When a H interstitial in BaTe2 (I4/mcm) is calculated with r2SCAN+rVV10 with HSE06 band edges (remark: further charges may be stable), the transition level (+/-) above Ev is 0.28 eV and the transition level (+/-) below Ec is 0.84 eV.
When Al2Au2Sr (I4/mmm) is calculated with r2SCAN meta-GGA, the reflectance trough wavelength is 590 nm and the reflectivity at the dip wavelength is 62 %.